DFT results

crystal, space group, method, result
orthorhombic HfN₃NbW, No. 44, DFT-PBEsol, unit cell volume 128.2 Å³; number of formula units Z 2
FeSi-type GaPd, -, PET-OMAD-S (machine-learned potential), unit cell volume (8 atoms) 116.1 Å³
tetragonal Ge₃Mo₂, No. 139, DFT (r2SCAN), unit cell volume (10 atoms) 150.9 Å³
cubic ArC₆, No. 229, DFT-PBE, unit cell volume (14 atoms) 98.98 Å³; volume per atom 7.070 Å³
monoclinic Bi₆S₄Se₂Te₃, No. 8, rev-vdW-DF2, unit cell volume (30 atoms) 886.9 Å³
tetragonal GeSe₄Sn, No. 112, SevenNet-l3i5 (machine-learned potential), unit cell volume 376.7 Å³; number of formula units Z 2
tetragonal CoPt₉V₂, No. 123, DFT (r2SCAN), unit cell volume (12 atoms) 176.2 Å³
MgCdSSe, P4/mmm, hybrid DFT (HSE06), unit cell volume 82.22 Å³; number of atoms in the cell 4
monoclinic H₃NO₂S, No. 5, r2SCAN+D4, unit cell volume 282.5 Å³; number of formula units Z 4
trigonal Cr₂Ge₂Ni₂O₉, No. 165, r2SCAN+U, unit cell volume 286.8 Å³; number of formula units Z 2
cubic caesium hexafluorosilicate, No. 225, DFT-PBEsol, unit cell volume 693.4 Å³; number of formula units Z 4
trigonal Co₈H, No. 164, DFT (r2SCAN), unit cell volume 87.12 Å³; number of atoms in the cell 9
monoclinic C₄MoW₂Zr, No. 10, PET-OMAD-S (machine-learned potential), unit cell volume 85.84 Å³; number of atoms in the cell 8
SiGeS4, I41/a, rVV10, unit cell volume 528.4 Å³; number of formula units Z 4
tetragonal AsGa₃Sb₂, No. 119, r2SCAN+D3(BJ)-ATM, unit cell volume (Z = 2) 317.0 Å³
Sn3C5, P-43m, MS1, unit cell volume 103.7 Å³; number of atoms in the cell 8